Simulation summary

- molybdenum disilicide (110)–1L molybdenum diselenide interface: r²SCAN+rVV10 unrelaxed work of separation W_sep 0.754 J m-2, interlayer distance 2.85 Å, work function Φ of the contact 4.14 eV, vacuum level (VL) shift due to the added sheet 0.193 eV
- nickel monoaluminide (110)–1L palladium diselenide interface: r²SCAN+rVV10 (remark: the sheet didn't stay whole) unrelaxed work of separation W_sep 2.21 J m-2, interlayer distance 2.17 Å, work function Φ of the contact 4.86 eV, vacuum level (VL) shift due to the added sheet 0.338 eV
- Ti₃C₂Cl₂–1L antimonene interface: r²SCAN+rVV10 unrelaxed work of separation W_sep 0.199 J m-2, interlayer distance 3.65 Å, work function Φ of the contact 4.52 eV, vacuum level (VL) shift due to the added sheet 0.0802 eV
- titanium(0001)–1L bismuth telluride interface: r²SCAN+rVV10 (remark: the sheet didn't stay whole) unrelaxed work of separation W_sep 2.80 J m-2, interlayer distance 2.26 Å, work function Φ of the contact 4.65 eV, vacuum level (VL) shift due to the added sheet -0.353 eV
- iridium(100)–1L α-In₂Se₃ (octahedral indium down) interface: r²SCAN+rVV10 (remark: the sheet didn't stay whole) unrelaxed work of separation W_sep 2.25 J m-2, interlayer distance 2.21 Å, work function Φ of the contact 5.74 eV, vacuum level (VL) shift due to the added sheet -1.67 eV
- nickel disilicide (110)–1L WSSe (Se side down) interface: r²SCAN+rVV10 unrelaxed work of separation W_sep 0.353 J m-2, interlayer distance 3.42 Å, work function Φ of the contact 5.03 eV, vacuum level (VL) shift due to the added sheet 0.452 eV
- titanium nitride (100)–1L h-BN interface: r²SCAN+rVV10 unrelaxed work of separation W_sep 0.509 J m-2, interlayer distance 3.058 Å, work function Φ of the contact 2.852 eV, vacuum level (VL) shift due to the added sheet -0.426 eV
- monolayer α-In2Se3 (octahedral In down) on Td-WTe2: r²SCAN+rVV10 unrelaxed work of separation W_sep 0.253 J m-2, interlayer distance 3.427 Å, work function Φ of the contact 4.738 eV, vacuum level (VL) shift due to the added sheet -0.799 eV
- rhodium ditelluride–1L bismuth oxyiodide interface: r²SCAN+rVV10 unrelaxed work of separation W_sep 0.239 J m-2, interlayer distance 3.604 Å, work function Φ of the contact 5.193 eV, vacuum level (VL) shift due to the added sheet -0.225 eV
- monolayer BiOBr on Ag(100): r²SCAN+rVV10 unrelaxed work of separation W_sep 0.427 J m-2, interlayer distance 2.87 Å, work function Φ of the contact 4.29 eV
- copper(110)–1L hafnium disulfide interface: r²SCAN+rVV10 unrelaxed work of separation W_sep 1.150 J m-2, interlayer distance 2.044 Å, work function Φ of the contact 4.496 eV, vacuum level (VL) shift due to the added sheet 0.549 eV
- palladium ditelluride–1L MoSSe (Se side down) interface: r²SCAN+rVV10 unrelaxed work of separation W_sep 0.290 J m-2, interlayer distance 3.49 Å, work function Φ of the contact 4.80 eV, vacuum level (VL) shift due to the added sheet 0.660 eV